First-principles data

According to r²SCAN, Y3Ir8In (space group R3m) has a volumetric mass density of 15 g/cm3. According to r²SCAN, rhombohedral Zr6Ti12O (space group R-3m) has a volumetric mass density of 5.37 g/cm3, a signed distance to the hull of all other phases (positive above) of 70 meV atom⁻¹, a cohesive energy per atom of 5.16 eV/atom and a DOS(E_F) of 0.88 per eV per atom. At the r²SCAN level, tetragonal LuFe4As2 (space group P42/mnm) shows a volumetric mass density of 8.76 g/cm3, a signed distance to the hull of all other phases (positive above) of 114 meV atom⁻¹, a cohesive energy per atom of 4.51 eV/atom and a DOS(E_F) of 0.44 per eV per atom. According to r²SCAN+U, orthorhombic Rb2NaTiF6 (space group Immm) has a volumetric mass density of 3.84 g/cm3. According to r²SCAN, cubic BaTcO3 (space group Pm-3m) has a volumetric mass density of 7.17 g/cm3, a signed distance to the hull of all other phases (positive above) of -69 meV atom⁻¹ and a cohesive energy per atom of 5.76 eV/atom. At the r²SCAN level, Zr4CN3 (space group Cmmm) shows a volumetric mass density of 7.054 g/cm3, a nearest-neighbor distance averaged over all atoms of 2.300 angstrom, an a-axis length of 6.537 angstrom, a cell length b of 9.236 angstrom, a unit cell dimension c of 3.267 angstrom and an average nearest-neighbor distance at the 6-coordinate Zr site of 2.310 angstrom. At the r²SCAN+U level, orthorhombic Ti3Ta2V4WO20 (space group Cmmm) shows a volumetric mass density of 6.24 g/cm3 and a signed distance to the hull of all other phases (positive above) of 2 meV atom⁻¹. At the r²SCAN+rVV10 level, InNbMoO7 (space group P21/m) shows a volumetric mass density of 5.16 g/cm3, a signed distance to the hull of all other phases (positive above) of 121 meV atom⁻¹ and a cohesive energy per atom of 5.79 eV/atom. According to r²SCAN+rVV10, monoclinic Ni2Sb3Te (space group Pm) has a volumetric mass density of 7.91 g/cm3, a signed distance to the hull of all other phases (positive above) of 11 meV atom⁻¹, a cohesive energy per atom of 3.64 eV/atom and a DOS(E_F) of 0.42 per eV per atom. According to r²SCAN, tetragonal Mn6In2C3 (space group P42/m) has a volumetric mass density of 7.02 g/cm3, a cohesive energy per atom of 4.30 eV/atom and a DOS(E_F) of 0.313 per eV per atom. According to r²SCAN+rVV10, orthorhombic AuAsS (space group Pca21) has a volumetric mass density of 7.70 g/cm3, a signed distance to the hull of all other phases (positive above) of 5 meV atom⁻¹ and a cohesive energy per atom of 3.42 eV/atom. As measured, SrO (Fm-3m) has a density of 5.1 g/cm³ (rock-salt) and a cohesive energy of 240 kcal/mol. At the r²SCAN level, rock-salt strontia shows a volumetric mass density of 5.01 g/cm3, a signed distance to the hull of all other phases (positive above) of -830 meV atom⁻¹ and a cohesive energy per atom of 5.29 eV/atom.